Computed values

K4Nb2Si8O23 [P-1] / r2SCAN / electron band mass 23.00 m_0
Ru2Ga2Cu3CaO12 [#12] / r2SCAN / electron band mass 0.55 m_0
ZnIn3AsS4 [P1] / r2SCAN / electron band mass 0.18 m_0
C2N2S [Cmce] / r²SCAN+D4 / electron band mass 1.45 m_0
Bi2SrLi4 [#166] / r2SCAN / electron band mass 0.37 m_0
HfSe2O8 [#164] / r²SCAN+rVV10 / electron band mass 0.58 m_0
Eu2MgB2O6 [#12] / r2SCAN / electron band mass 1.00 m_0
Pu2LiNa3S6 [#12] / r2SCAN / electron band mass 13.00 m_0
CaTlNaCl6 [#163] / r²SCAN+rVV10 / electron band mass 1.50 m_0
KH3S2 [#36] / r²SCAN+rVV10 / electron band mass 0.92 m_0
Cd2PbS2Te [P3m1] / LDA / electron band mass 0.23 m_0
zinc indium telluride [#111] / r²SCAN+rVV10 / electron band mass 0.23 m_0